crystal & symmetry & functional & result \\
\hline
RuSb$_2$(110)/CaI$_2$(0001) & - & r2SCAN+rVV10 & work of separation 0.20 J/m²; shortest distance across 3.77 Å; interface dipole 0.25 eV \\
Mg$_2$CuSi (magnesium copper silicide) & Amm2, #38 & DFT-r2SCAN & interband ε2 (3 eV) 15; interband ε2 (5 eV) 4.7 \\
FeSi-type chromium monosilicide & - & RPBE & net moment 0.33 μB per atom \\
P6/mmm YSi2(10-11) on P63mc ZnO(11-20) & - & r2SCAN+rVV10 & shortest distance across 1.73 Å; interface dipole -0.44 eV \\
intermetallic SrCaZn$_{10}$ & Pmmm, #47 & DFT-r2SCAN & calculated band gap 0.00 eV \\
intermetallic Rb$_8$Tl$_{11}$ & R-3c, #167 & DFT-r2SCAN & nearest neighbours (Tl–Tl) 3.09 Å; nearest neighbours (Rb–Tl) 3.71 Å \\
HfFeSi & P-62m & DFT-r2SCAN & states at the Fermi level per eV per atom of its element (Hf 5d) 0.38; states at the Fermi level per eV per atom of its element (Fe 3d) 0.49; states at the Fermi level per eV per atom of its element (Si 3p) 0.15 \\
Co2 Ge1 Ru1 Si2 & Amm2, #38 & MS-PBEl & density of states within about 0.2 eV of the Fermi level 0.228 states/eV per atom; spin polarisation near the Fermi level 34.40 %; largest spin moment on one atom 0.963 μB \\
Na$_4$Tb$_3$YSe$_8$ (sodium terbium yttrium selenide) & R-3m, #166 & r2SCAN+rVV10 & energy above hull 0.0 meV/atom; density 5.30 g/cm³ \\
Cl1 H2 O2 Tm1 & P2$_1$/m, #11 & r2SCAN+rVV10 & nearest neighbours (O–H) 0.97 Å; nearest neighbours (Tm–O) 2.27 Å; nearest neighbours (H–Cl) 2.46 Å \\
Mo1 N1 O7 Si7 Sr24 & P1, #1 & r2SCAN+rVV10 & largest atomic moment 3.10 μB; magnetisation 0.03 T \\
SrNb$_3$Se$_6$ (strontium niobium selenide) & P6$_3$/mcm, #193 & r2SCAN+rVV10 & field gradient Vzz (Sr) -6.27 ×10²¹ V/m²; field gradient's asymmetry (Sr) 0.00; quadrupole coupling size (Sr) 46.2 MHz; highest NQR line (Sr) 7.71 MHz; field gradient Vzz (Se) -4.68 ×10²¹ V/m²; field gradient's asymmetry (Se) 0.26 \\